{"compound": "LiTi2Cl6", "space_group": "C2/m", "method": "r²SCAN+U+rVV10", "conventional cell volume (Z = 2) [Å³]": 390.8}